Calculated properties

r2SCAN predicts that stage-1 LiC6 has a conventional cell volume of 59.01 Å³ and a number of atoms in the cell of 7. HSE06 gives monoclinic MgLiAgO2 (C2/m, no. 12) a volume of the unit cell of 220.6 Å³ and a number of formula units Z of 4. r2SCAN predicts that Ba2Sr2AsSe2I (P2/m) has a unit-cell volume of 290.1 Å³ and a number of atoms in the cell of 8. PBEsol predicts that tetragonal FeTi4 (I4/m, no. 87) has a cell volume of 148.4 Å³ and a number of formula units Z of 2. r2SCAN gives trigonal GaInP2 (P3m1, no. 156) a cell volume V of 91.75 Å³ and a number of formula units Z of 1. r2SCAN gives monoclinic Ga4Ir2Sc3 (C2/m, no. 12) a cell volume (Z = 2) of 306.3 Å³. HSE06 gives CaHf(BO3)2 (R-3) a volume of the conventional unit cell (hexagonal axes, Z = 3) of 339.3 Å³. r2SCAN predicts that triclinic Ga3InB4As6Sb2 (P1, no. 1) has a volume of the unit cell (16 atoms) of 315.7 Å³ and a volume per atom of 19.73 Å³. HSEsol gives Cs2AgBiBr6 (R-3m) a cell volume V (hexagonal axes) of 2153 Å³ and a number of formula units Z of 6. r2SCAN predicts that tetragonal tantalum(III) nitride (TaN) (I4_1md, no. 109) has a cell volume V (Z = 4) of 86.19 Å³ and a volume per atom of 10.77 Å³. r2SCAN gives Ti2TlC (P63/mmc) a unit-cell volume of 122.2 Å³ and a number of formula units Z of 2. PBEsol predicts that trigonal AlGaLi2O4 (P-3m1, no. 164) has a volume of the unit cell of 82.46 Å³ and a number of formula units Z of 1.